Simulation summary

La2Ni3ZnP4 (P-4m2) | r²SCAN | PDOS(EF) of lanthanum 5d orbitals per eV per atom of La 0.18 | PDOS(EF) of lanthanum 4f orbitals per eV per atom of La 0.085 | PDOS(EF) of nickel 3d orbitals per eV per atom of Ni 0.47 | PDOS(EF) of zinc 3d orbitals per eV per atom of Zn 0.011 | PDOS(EF) of phosphorus 3p orbitals per eV per atom of P 0.24
FrLi2I3 (P-4m2) | r2SCAN+rVV10 | electron effective mass 0.33 m0
Mo2Sc2BC2 (P1, no. 1) | r2SCAN+SOC | DOS within ~0.4 eV of EF 0.449 states/eV per atom
silver bismuth zinc oxide (AgBiZnO4) (Imma, no. 74) | r²SCAN | average phonon frequency ⟨ω⟩ 270 cm⁻¹ | Debye temperature θD from the average phonon frequency 517 K | width of the largest phonon bandgap 0 cm⁻¹ | vibrational energy at 0 K 50.2 meV per atom | specific heat at constant volume at 298 K 0.330 J g⁻¹ K⁻¹
I-42d CuAlSe2(101) on I-42d CuInSe2(101), fit 2 | r2SCAN+rVV10 (remark: this method missed its lab check) | VBM of CuAlSe2 relative to CuInSe2 -0.34 eV | CBM of CuAlSe2 relative to CuInSe2 1.16 eV
titanium manganese iridium silicide (TiMnIrSi) (F-43m, no. 216) | r²SCAN | bulk/shear modulus ratio 1.87 | vl 6.47 km s⁻¹ | shear sound velocity 3.61 km s⁻¹ | average speed of sound 4.02 km s⁻¹ | ΘD 513 K | theoretical minimum κL 1.4 W/(m·K)
thallium iridium bromide (TlIrBr6) (C2/m, no. 12) | r2SCAN+rVV10 | m*h (11° off [10−1]) 1.0 m0 | effective mass of holes in the b direction 1.7 m0 | m*h (2° off [101]) 7.5 m0
thallium silver cerium chloride (TlAgCeCl6) (P-31c, no. 163) | r2SCAN+rVV10 | calculated minimum direct energy gap 0.60 eV | calculated energy gap including spin-orbit interaction 0.50 eV